Simulation summary

tetragonal Rh5CuGa4 (P4/mmm), lattice parameters set to Co5CuGa4 values
functional: GAM
density of states within about 0.2 eV of the Fermi level: 0.280 states/eV per atom

Sr3AlSb3 (Cmce), La on Sr's site, site 16g at 0.18 0.2 0.87, in the growth that favours it most
functional: r²SCAN+rVV10 with HSE06 band edges
remark: further charges may be stable
formation energy with Fermi level in mid gap: 0.31 eV